Q: What does r²SCAN give for MgPtSn2 [R-3m]?
A: The total magnetic moment is 0.00 μB per formula unit.

Task: estimate the HSE result for triclinic MoO4Ta [P-1].
Answer: magnetic moment per formula unit 0.00 μB

Task: estimate the r²SCAN result for monoclinic SeTeV [P2_1/m] (remark: the magnetic order is undecided).
Answer: net magnetic moment 0.00 μB per formula unit

Q: What does mBEEF give for tetragonal Bi2FeO6Ru [P4/mmm] (remark: another spin order may be lower)?
A: The total magnetic moment is 6.20 μB/formula unit.

Q: What does vdW-DF-cx give for tetragonal Cl2F2KMn [P4/mmm]?
A: The magnetic moment per formula unit is 4.00 μB.

Task: estimate the r2SCAN+U result for orthorhombic F3Fe [Pnma].
Answer: net magnetic moment 0.00 μB per formula unit

Q: What does r²SCAN give for cubic Co4ErMn [F-43m] (remark: another spin order may be lower)?
A: The magnetic moment per formula unit is 13.08 μB.

Task: estimate the GGA-PBE result for ZrRh3C [Pm-3m].
Answer: net magnetic moment 0.00 μB/formula unit

Q: What does GGA-PBEsol give for orthorhombic AgFe2SbTe4 [Fmm2] (remark: not the ground state)?
A: The magnetic moment is 5.60 μB/formula unit.

Task: estimate the GGA-PBEsol result for cubic EuLa3Po4 [Pm-3m] (remark: another spin order may be lower).
Answer: total magnetization per formula unit 7.07 μ_B

Q: What does HSE give for Mn7F12 [R-3]?
A: The net magnetic moment is 0.00 μB/formula unit.

Task: estimate the r²SCAN result for Cs4NaNp3O12 [Immm].
Answer: net moment 0.00 μB/formula unit

Task: estimate the r²SCAN result for monoclinic AsS4Th6 [C2/m].
Answer: total magnetization per formula unit 0.00 μ_B

Task: estimate the BEEF-vdW result for Ca2Fe2O5 [Pnma] (remark: in its own antiferromagnetic order).
Answer: magnetic moment 0.00 μB per formula unit

Q: What does r²SCAN give for Cs2S2 [Immm]?
A: The net moment is 0.00 μB/formula unit.

Q: What does HSE give for cubic Cr2P [Fm-3m] (remark: another spin order may be lower)?
A: The magnetic moment is 6.36 μB/formula unit.